Calculated properties

Pbam Pb3O4(100) on C2/m MgMoO4(010) by r2SCAN+rVV10 with HSE06 band edges => Ev(film) - Ev(substrate) 1.36 eV, Ec(film) - Ec(substrate) -2.02 eV
Mn2 O20 Ta6 Zn3 (P1, #1) by r2SCAN+U => ΔE_hull 52 meV per atom, crystallographic density Dx 7.68 g cm⁻³, SOC-corrected formation energy -2.749 eV per atom
B1 Ga1 In2 N4 (I-42m, #121) by HSE06 hybrid DFT => theoretical band-gap energy 1.7 eV
Mo3 Se8 W1 (P-6m2, #187), -1.5% uniaxial strain along [11-20] by r2SCAN+D3(BJ) => lowest zone-centre optic mode frequency (negative when imaginary) 16.68 cm^-1
needle-like SrHfSe3 by r2SCAN + spin-orbit coupling => r2SCAN gap with SOC 1.19 eV
Na2CoV2O4F6·2H2O (P21/c) by r2SCAN+U => average volume per atom 10 Å^3/atom
spinel ZnIn2O4 (Fd-3m, #227), O-site vacancy, in the growth that favours it most by r2SCAN with HSE06 band edges (remark: further charges may be stable) => formation energy with the Fermi level at midgap -0.60 eV
Al3 Ir1 Sr1 (Imma, #74) by r2SCAN meta-GGA => average interband ε₂ between 800 and 2500 nm 15
YSbS3 (P21/m) by HSE06 hybrid DFT => theoretical direct band gap 1.96 eV
Cs6 Mg1 S4 (P6_3mc, #186) by r2SCAN+rVV10 => average volume per atom 37 Å^3/atom
Cu2 Ga2 S3 Se1 (C2, #5), S 2p core level, reference: 2H-TaS2, in space group 194 by r2SCAN meta-GGA => EB referred to the valence-band maximum (VBM) 162.42 eV, core-level binding energy shift 1.61 eV, core-level binding energy shift due to initial-state effects 1.07 eV, screening contribution to ΔEB 0.53 eV
Cu1 Si2 Zr1 (P4/nmm, #129) by r2SCAN meta-GGA => Zr 4d PDOS at EF (states/eV/Zr atom) 0.70, Cu 3d PDOS at EF (states/eV/Cu atom) 0.13, Si 3p PDOS at EF (states/eV/Si atom) 0.25